compound & symmetry & theory & remark & result \\
\hline
MgZn₃Al₁₂ & P4/mmm & r²SCAN & - & V/N 16.1 Å3/atom \\
GaPbBi₂ & Fm3̄m & rMS-RPBEl & doubtful & average DOS within approximately ±0.2 eV of the Fermi level 0.658 states/eV per atom; avg. Fermi velocity vF 9.476 10⁵ m/s \\
Sb₂TeS₂ & R3m & the Bethe-Salpeter equation for an X-ray absorption spectrum (on r2SCAN's bands) & at one of S's 2 sites & BSE absorption cross-section at the first S K-edge peak 0.47 Mb \\
KNaCdO₂ & C2/m & r²SCAN & - & energy above the convex hull 22 meV per atom; atomisation energy per atom 3.04 eV atom⁻¹; calculated density 3.84 g/cc \\
WO₂(TeO₃) & Cc & r²SCAN & - & shortest W–O distance 1.75 Å; shortest Te–O distance 1.88 Å \\
Al₇AsSb₆ & R3m & GGA-PBEsol & - & CBM effective mass 0.12 m_e \\
BaSrMgSe₃ & Pnma & r2SCAN+rVV10 & - & calculated electronic band gap 2.44 eV \\
PbSnZn₂Se₄ & R3m & DFT-LDA & - & average DOS within approximately ±0.2 eV of the Fermi level 0.075 states/eV per atom \\
In₀.₀₆₂₅Al₀.₃₁₂₅Ga₀.₆₂₅N/GaN heterojunction, (0001) orientation, at the in-plane lattice constant of GaN & - & HSE06 with spin–orbit coupling & this method failed a lab check: barrier for holes & barrier height for holes going from In₀.₀₆₂₅Al₀.₃₁₂₅Ga₀.₆₂₅N to GaN -0.084 eV \\
orthorhombic copper metagermanate & - & MS0 & not the ground state; doubtful: it includes the strain energy of another functional's geometry & formation energy per atom -1.40 eV atom⁻¹ \\
BSeS & P1̄ & DFT-LDA & doubtful: it includes the strain energy of another functional's geometry & formation energy per atom -0.17 eV atom⁻¹ \\
CdF₄ & C2/m & HSE & - & calculated electronic band gap 5.18 eV \\